DFT-HSE06 run on diplatinum silicide (Pt2Si) in Fm-3m finished: density of states N(E) averaged over approximately EF ± 0.2 eV = 0.461 states/eV per atom, mean Fermi speed = 6.515 10⁵ m/s
r2SCAN+SOC run on Al3W3Mo2 in Cmm2 finished: density of states N(E) averaged over approximately EF ± 0.2 eV = 0.408 states/eV per atom
v2-sregTM run on In4NAs3 in Amm2, -2.25% biaxial strain in the (001) plane finished: density of states N(E) averaged over approximately EF ± 0.2 eV = 0.131 states/eV per atom
r2SCAN+rVV10 run on Cd4S2SeTe in I-4m2, at 1.5 GPa finished: density of states N(E) averaged over approximately EF ± 0.2 eV = 0.115 states/eV per atom